Computed values

r2SCAN meta-GGA run on intermetallic Th₄Pa₃Tc₃ (P6₃mc) finished: magnetic moment per formula unit = 0.00 μB
r2SCAN meta-GGA run on Tl₂ZrSnS₄ (thallium zirconium tin sulfide) (C2/c) finished: net magnetic moment = 0.00 μB/formula unit
rev-vdW-DF2 run on ZrTe3 (P21/m) finished: magnetic moment = 0.00 μB/formula unit
r2SCAN meta-GGA run on PtAl₇F₂₄ (platinum aluminum fluoride) (C2/m) (remark: the magnetic order is undecided) finished: total magnetic moment = 1.00 μB per formula unit